Calculated properties

At the r2SCAN level, Fe2NbSi (space group Fm-3m) (remark: metallic, and in good metals electrons carry most of the heat) shows a ratio of bulk to shear moduli (K/G) of 1.87, a longitudinal wave velocity of 6.62 km s⁻¹, a vt of 3.70 km s⁻¹, a Debye sound velocity vD of 4.12 km s⁻¹, a θD of 527 K and a minimum phonon thermal conductivity of 1.4 W m⁻¹ K⁻¹.
According to HSE06, the random-alloy phase of AlSbAs (As fraction 0.636) (space group F-43m) has a calculated band-gap energy of 1.82 eV.
According to B3PW91, cubic perovskite CsMgCl3 has a volume per atom of 26.6 Å^3/atom.
According to HSE06, RbNa2NpBr6 (space group R3) has a calculated Eg^dir of 3.81 eV.
At the HSE06 + spin-orbit coupling level, electrons in PtSiS (space group Pca21) shows a Seebeck coefficient α for a doping density of 1e+18/cm³ at 900 K of -604 μV/K, a Seebeck coefficient α for a doping density of 1e+19/cm³ at 900 K of -407 μV/K, a Seebeck coefficient α for a doping density of 1e+20/cm³ at 900 K of -222 μV/K and a Seebeck coefficient α for a doping density of 1e+21/cm³ at 900 K of -94 μV/K.
According to r2SCAN, MgPtCm2O6 (space group P21/c) has a Cm spin moment magnitude (with SOC) of 6.20 Bohr magnetons.
At the r2SCAN level, HfRh4Zn2In (space group P4/mmm) shows an energy below which phonons contribute half of the electrical resistivity at 77 K of 14 meV.
At the r2SCAN level, LaPtSbO6 (space group P312) (at T = 600 K) shows a κL of 4.3 W m⁻¹ K⁻¹, a lattice contribution to thermal conductivity in the isotopically pure limit of 4.3 W m⁻¹ K⁻¹, a κ_lat (grain size 100 nm) of 3.4 W m⁻¹ K⁻¹, a thermal diffusivity α (lattice only) of 1.6 mm²/s, a volumetric heat capacity at constant volume of 2.74 MJ/(m³ K) and a heat-capacity-weighted relative anharmonic linewidth (% of phonon frequency) of 1.9.
According to r2SCAN+rVV10 and r2SCAN, HfS3 (space group P21/m) has a Fröhlich coupling constant α for electrons of 0.759, a stabilisation energy of the electron polaron of 26 meV, an electron polaron effective mass of 0.82 m₀ and an effective LO phonon energy ħω_LO of 34 meV.
According to r2SCAN + spin-orbit coupling, ordered Hg0.5Zn0.5Se (space group Pmn21) (remark: The undoped crystal's own electrons and holes change the coefficient by 10 μV/K or more up to 10¹⁹ per cm³ at 600 K and up to 10¹⁹ at 900 K, and the second set's often at heavier doping and lower temperature too. Those values, of which some even have their sign reversed, hang on the gap, and on giving electrons and holes the same relaxation time. r2SCAN usually makes a gap too narrow) has a Sc (undoped, 600 K) of -233 μV/K and a Sc (undoped, 900 K) of -163 μV/K.
According to r2SCAN+rVV10, KMgInP2 (space group C2/m) has an energy above the convex hull of 37 meV per atom, an atomisation energy per atom of 3.09 eV/atom and a crystallographic density Dx of 2.94 g/cm3.
At the r2SCAN with HSE06 band edges level, O vacancy in Ge(TeO3)2 (space group P21/c) (site 4e at 0.19 0.09 0.24) (remark: further charges may be stable) shows a ZPL energy for electron capture by the +1 charge state of 2.98 eV, a relaxation energy for electron capture in charge state +1 of 0.99 eV, a mean phonon energy ħω for electron capture at q = +1 of 48 meV, a HR factor S, lower limit (e⁻ capture, charge state +1) of 20.3, a classical barrier height Eb for radiationless electron capture at defect charge +1 of 1.01 eV and a free-to-bound emission peak (radiative electron capture, initial q = +1) of 1.99 eV.
At the r2SCAN+U level, Li2AlVO4 (space group P-1) shows an energy above the convex hull of 19 meV per atom and a crystallographic density Dx of 3.79 g/cm3.
According to r2SCAN, ScZr5 (space group Cm) has a C46 of 4.5 GPa.
At the r2SCAN+U level, Fe5Ti3O12 (space group P1) shows a volume per atom of 10.4 Å^3/atom.
According to PBEsol, RhCu11 (space group C2/m) has a volume per atom of 11.5 Å^3/atom.
According to r2SCAN, alpha-NbO2 (space group I41/a) has a root mean square atomic displacement (Nb, ∥ c, 298 K) of 0.059 Å, a u_rms of Nb perpendicular to c at 298 K of 0.059 Å, a root mean square atomic displacement (O, ∥ c, 298 K) of 0.080 Å and a u_rms of O perpendicular to c at 298 K of 0.082 Å.
According to r2SCAN, CaPdGa5 (space group P4/mmm) has a zz component of the Ca electric-field-gradient tensor in its principal axis system of -0.14 ×10²¹ V/m², a η of the EFG at Ca of 0.00, an abs(CQ) for Ca of 0.135 MHz and a frequency of the uppermost Ca NQR line of 0.029 MHz.
At the r2SCAN level, Sc3Cu2Zn9 (space group Immm) shows an occupation n_3d per Sc atom of 2.2, a Sc 3d-band center vs. EF (occupied states) of -1.67 eV, an occupation n_3d per Cu atom of 9.8, a Cu 3d-band center vs. EF (occupied states) of -3.32 eV, an occupation n_3d per Zn atom of 10 and a Zn 3d-band center vs. EF (occupied states) of -7.45 eV.
According to r2SCAN, Ti4FeCo (space group P4/mmm) has a zz component of the Fe electric-field-gradient tensor in its principal axis system of 0.50 ×10²¹ V/m², a η of the EFG at Fe of 0.00, a zz component of the Co electric-field-gradient tensor in its principal axis system of -1.49 ×10²¹ V/m², a η of the EFG at Co of 0.00, an abs(CQ) for Co of 15.1 MHz and a frequency of the uppermost Co NQR line of 3.24 MHz.
At the r2SCAN+U+rVV10 level, CsMnInBr4 (space group P21/m) shows a Néel temperature TN of 2.3 K, a T_ord (mean field) of 4.6 K and a Curie–Weiss temperature of -7.3 K.
At the GAM level, ordered Ga0.75Al0.25As0.75Sb0.25 (space group R3m) ([0001]–[1-100] shear strain: +3.6%) shows a wavenumber of the lowest-lying optical phonon at the Brillouin zone centre (negative if imaginary) of 43.50 1/cm.
At the r2SCAN level, Zr2NiSn (space group P21/m) shows a bulk resistivity times mean free path along the axis where the product is largest of 25.5 ×10⁻¹⁶ Ω m².
At the r2SCAN level, the point defect P_Ga^0 (site 2 of 3) in Ga5AlP6 (space group P-4m2) (48 atoms/cell) shows a mean outward relaxation of the nearest neighbours around the defect of 0.020 Å and a maximum change in position of a host atom of 0.050 Å.